r²SCAN run on cobalt trifluoride (space group C2/c) finished: volume of the unit cell = 192.3 Å³, number of formula units Z = 4
r²SCAN run on TaMoNi6 (space group Pmm2) finished: volume of the unit cell (Z = 1) = 94.08 Å³
SCAN run on Cs2TeN2 (space group R-3m) finished: unit cell volume (hexagonal axes, 15 atoms) = 539.1 Å³, volume per atom = 35.94 Å³
r²SCAN run on CoK2O2 (space group P21/c) finished: volume of the conventional unit cell = 375.6 Å³, number of atoms in the cell = 20, volume per atom = 18.78 Å³
GGA-PBEsol run on SnPbOBr2 (space group Immm) finished: volume of the unit cell (20 atoms) = 503.2 Å³, volume per atom = 25.16 Å³
HSE run on BiCsF4 (space group P63/mmc) finished: volume of the unit cell (Z = 2) = 241.4 Å³
PET-OMat-S+D3(BJ) (machine-learned potential) run on CdN3 (space group P21/c) (remark: doubtful: it relaxed to a cell whose proportions differ from the given one's by over 8%) finished: cell volume (Z = 4) = 239.4 Å³, volume per atom = 14.96 Å³
r²SCAN run on CaGa5Si3 (space group P21/m) finished: unit cell volume = 362.3 Å³, number of formula units Z = 2
GGA-PBEsol run on AlCu2Ni (space group R-3m) finished: unit-cell volume (hexagonal axes) = 143.4 Å³, number of formula units Z = 3
r2SCAN-L run on ScTiSnN (space group P-3m1) finished: conventional cell volume = 125.6 Å³, number of atoms in the cell = 8
HSE run on AgZn2InPo4 (space group I-42m) finished: unit cell volume = 554.1 Å³, number of formula units Z = 2
PET-OMat-S (machine-learned potential) run on Na2ZnSnS4 (space group I-42m) finished: conventional cell volume = 408.9 Å³, number of formula units Z = 2
HSE run on SnKCs2OF5 (space group I4mm) finished: conventional cell volume (Z = 2) = 403.9 Å³
r2SCAN+rVV10 run on C11H10CdN2O5 (space group P-1) finished: unit-cell volume = 562.0 Å³, number of atoms in the cell = 58, volume per atom = 9.690 Å³
HSE run on CsRbPtBi2 (space group Cmcm) finished: unit-cell volume (Z = 4) = 804.6 Å³
MS2 run on wurtzite indium arsenide finished: volume of the conventional unit cell (4 atoms) = 113.2 Å³